Computed values

Hf2Co3Si in P63/mmc was studied in r2SCAN, where its unit cell volume equals 159.5 Å³ and its number of formula units Z equals 2.
MgBe2AlP3 in P63mc was studied in r2SCAN, where its unit-cell volume (Z = 2) equals 224.6 Å³ and its volume per atom equals 16.04 Å³.
Within r2SCAN, HfTa₂Hg in P4/nmm, no. 129 is found to have a volume of the conventional unit cell (Z = 2) of 157.6 Å³.
cubic gallium(III) phosphide was studied in LDA, where its conventional cell volume (Z = 4) equals 156.4 Å³.